Simulation summary

At the HSE06 hybrid DFT level, the Al–Ca complex (Al_{Ga}–Ca_{Ga}) in monoclinic gallia shows a M_tot (q = +1) of 2 μ_B, a M_tot (q = 0) of 1 μ_B and a M_tot (q = -1) of 0 μ_B.